Computed values

According to PBEsol, Na2Fe2OS2 (I4/mmm) has a lowest zone-center optical phonon frequency (negative if imaginary) of 61.94 cm^-1.
According to LDA, delafossite CuGaO2 (uniaxial strain ∥ [0001]: +1.6%) has a lowest zone-center optical phonon frequency (negative if imaginary) of 135.4 cm^-1, a one-third of the trace of the high-frequency dielectric tensor of 6.052, a mean long-wavelength refractive index of 2.460 and a birefringence (ne − no) of -0.299.
At the PET-OMat-S (machine-learned potential) level, ZnNi2Si2 (I4/mmm) shows a lowest zone-center optical phonon frequency (negative if imaginary) of -38.94 cm^-1.
According to PBEsol, BaCdB2O5 (C2) has a lowest zone-center optical phonon frequency (negative if imaginary) of 54.65 cm^-1, a one-third of the trace of the high-frequency dielectric tensor of 3.234 and a mean long-wavelength refractive index of 1.798.
At the HSE06 level, NiSi2 (Fm-3m) ((001) biaxial strain, ε = +1%) shows a lowest zone-center optical phonon frequency (negative if imaginary) of 307.1 cm^-1.
At the MACE-MPA-0 (machine-learned potential) level, Cd2MgZn3O6 (P1) shows a lowest zone-center optical phonon frequency (negative if imaginary) of 64.38 cm^-1.
At the HSE06 level, CaPtCuSi2 (I-4m2) shows a lowest zone-center optical phonon frequency (negative if imaginary) of 93.43 cm^-1.
According to PBEsol, Nb2Pd2LiAg (Amm2) has a lowest zone-center optical phonon frequency (negative if imaginary) of -95.09 cm^-1.